Ir₄RuFe (space group P2/m) | PBEsol+DMFT | electronic heat capacity coefficient γ: 25.176 mJ/(mol K²)
Ru₃Ge₄ (space group R3̄m) | PBEsol+DMFT | electronic heat capacity coefficient γ: 8.785 mJ/(mol K²)
B2 AlY | DFT (r2SCAN) | mean linear thermal expansion coefficient at 300 K: 12.16 10⁻⁶/K | mean Grüneisen parameter at 300 K: 1.467 | heat capacity at constant pressure at 300 K: 47.88 J/(mol K) | entropy at 298.15 K: 65.98 J/(mol K)
Ga₂Co₃V (space group Cmmm) | PBEsol+DMFT | electronic heat capacity coefficient γ: 31.326 mJ/(mol K²)
Al4Ni (space group C2/m) | PBEsol+DMFT | electronic heat capacity coefficient γ: 4.160 mJ/(mol K²)
Fe₅Nb₄Sc (space group P4/mmm), +2.4% strain applied along the [100] axis | PBEsol+DMFT | electronic heat capacity coefficient γ: 63.93 mJ/(mol K²)
trititanium aluminide (Ti3Al) (space group I4/mmm) | DFT (r2SCAN) | energy above hull: 26 meV/atom | states at Fermi level: 0.73 per eV per atom | unenhanced Sommerfeld coefficient: 6.84 mJ/(mol K²) | density: 4.22 g/cm³; vs observed: Ti3Al (P63/mmc): density = 4.2 g/cm³
Sn₆Ir₄Sr (space group I4̄2m) | DFT (r2SCAN) | energy above hull: 0.0 meV/atom | cohesive energy: 4.98 eV/atom | states at Fermi level: 0.19 per eV per atom | unenhanced Sommerfeld coefficient: 5.1 mJ/(mol K²) | density: 10.84 g/cm³ | formation energy with spin-orbit coupling: -0.431 eV/atom
IrCoSrSi₂ (space group I4̄m2) | DFT (r2SCAN) | energy above hull: 2 meV/atom | cohesive energy: 5.30 eV/atom | states at Fermi level: 0.27 per eV per atom | unenhanced Sommerfeld coefficient: 3.15 mJ/(mol K²) | density: 7.59 g/cm³ | formation energy with spin-orbit coupling: -0.697 eV/atom
Ti5Si2C3 (space group R-3m) | DFT (r2SCAN) | energy above hull: 13 meV/atom | cohesive energy: 6.46 eV/atom | states at Fermi level: 0.28 per eV per atom | unenhanced Sommerfeld coefficient: 6.5 mJ/(mol K²) | density: 4.46 g/cm³
MnCrCaP₂ (space group I4̄m2) | DFT (r2SCAN) | energy above hull: 29 meV/atom | cohesive energy: 3.97 eV/atom | states at Fermi level: 0.22 per eV per atom | unenhanced Sommerfeld coefficient: 2.55 mJ/(mol K²) | density: 3.94 g/cm³
AuAgBa₂As₂ (space group P6̄m2) | r²SCAN+rVV10 | energy above hull: 1 meV/atom | cohesive energy: 3.94 eV/atom | states at Fermi level: 0.017 per eV per atom | unenhanced Sommerfeld coefficient: 0.24 mJ/(mol K²) | density: 7.44 g/cm³ | formation energy with spin-orbit coupling: -1.014 eV/atom
Ca3PtGa3Si2 (space group P-62m) | DFT (r2SCAN) | energy above hull: 90 meV/atom | cohesive energy: 3.98 eV/atom | states at Fermi level: 0.28 per eV per atom | unenhanced Sommerfeld coefficient: 5.94 mJ/(mol K²) | density: 5.43 g/cm³ | formation energy with spin-orbit coupling: -0.667 eV/atom
CaMg2Ru (space group Cmcm) | DFT (r2SCAN) | energy above hull: 135 meV/atom | cohesive energy: 2.93 eV/atom | states at Fermi level: 0.44 per eV per atom | unenhanced Sommerfeld coefficient: 4.16 mJ/(mol K²) | density: 3.57 g/cm³
Y2AlTe (space group Cmcm) | r²SCAN+rVV10 | energy above hull: 0.0 meV/atom | cohesive energy: 4.81 eV/atom | states at Fermi level: 0.60 per eV per atom | unenhanced Sommerfeld coefficient: 5.68 mJ/(mol K²) | density: 5.11 g/cm³ | formation energy with spin-orbit coupling: -1.069 eV/atom
amorphous Ti37Zr27B20Si16 | DFT (r2SCAN) (remark: a learned potential made the glass) | states at Fermi level: 0.75 per eV per atom | bare Sommerfeld coefficient: 2.2 ×10⁻⁴ k_B/K per atom
IrCo₂Fe (space group Fm3̄m) | DFT (r2SCAN) | energy above hull: 54 meV/atom | cohesive energy: 5.37 eV/atom | states at Fermi level: 0.82 per eV per atom | unenhanced Sommerfeld coefficient: 7.76 mJ/(mol K²) | density: 12.27 g/cm³ | formation energy with spin-orbit coupling: -0.065 eV/atom
CuTiZr, (110) slab, thickness ≈ 9 Å, Ag substituted for the outermost Cu | PBEsol+DMFT | electronic heat capacity coefficient γ: 15.312 mJ/(mol K²)
In₂Cu₄VTi (space group P4/mmm) | DFT (r2SCAN) | energy above hull: 55 meV/atom | cohesive energy: 3.76 eV/atom | states at Fermi level: 0.46 per eV per atom | unenhanced Sommerfeld coefficient: 8.64 mJ/(mol K²) | density: 8.14 g/cm³
SnPt₂SrSb (space group P4/nmm) | DFT (r2SCAN) | energy above hull: 27 meV/atom | cohesive energy: 4.66 eV/atom | states at Fermi level: 0.42 per eV per atom | unenhanced Sommerfeld coefficient: 4.95 mJ/(mol K²) | density: 10.33 g/cm³ | formation energy with spin-orbit coupling: -0.839 eV/atom
alpha-magnesium dihydride (MgH2) (space group P4₂/mnm) | PET-OMAD-S (machine-learned potential) | lowest optical phonon at the zone centre (negative if imaginary): 176.8 cm⁻¹ | mean linear thermal expansion coefficient at 300 K: 7.066 10⁻⁶/K | thermal expansion coefficient across the c axis at 300 K: 5.197 10⁻⁶/K | thermal expansion coefficient along the c axis at 300 K: 10.80 10⁻⁶/K | mean Grüneisen parameter at 300 K: 0.559 | heat capacity at constant pressure at 300 K: 36.00 J/(mol K); vs observed: heat capacity = 35.4 J/(mol K) (single crystal, 298 K)
PtNi₂Se₆ (space group R3̄) | PBEsol+DMFT | electronic heat capacity coefficient γ: 11.403 mJ/(mol K²)
AlCuPdZr (space group P6̄m2) | DFT (r2SCAN) | energy above hull: 22 meV/atom | cohesive energy: 4.93 eV/atom | states at Fermi level: 0.61 per eV per atom | unenhanced Sommerfeld coefficient: 5.76 mJ/(mol K²) | density: 7.36 g/cm³
Sn₂Cu₃Sr (space group C2/m) | DFT (r2SCAN) | energy above hull: 69 meV/atom | cohesive energy: 3.58 eV/atom | states at Fermi level: 0.36 per eV per atom | unenhanced Sommerfeld coefficient: 5.10 mJ/(mol K²) | density: 6.80 g/cm³ | formation energy with spin-orbit coupling: -0.243 eV/atom